Computed values

Formula, Space group, Functional, Remark, Result
MgCdPo2, R3m, hybrid DFT (HSE06), -, computed least direct gap 0.84 eV; computed band gap with spin-orbit coupling 0.00 eV
KPrP4O12, P21, hybrid DFT (HSE06), 4f levels left out, computed band gap 7.39 eV